First-principles data

Within r2SCAN meta-GGA, Am2NO [R-3m] is found to have an americium 6d density of states at the Fermi energy per eV per americium atom of 0.15, an americium 5f density of states at the Fermi energy per eV per americium atom of 0.95, an oxygen 2p density of states at the Fermi energy per eV per oxygen atom of 0.079 and a nitrogen 2p density of states at the Fermi energy per eV per nitrogen atom of 0.17.

AgBa2CuF2Te2 [P-4m2] was studied in HSE06 hybrid DFT, where its calculated lowest direct bandgap equals 2.38 eV, its calculated band-gap energy (incl. SOC) equals 2.15 eV and its calculated SOC-corrected minimum direct gap equals 2.15 eV.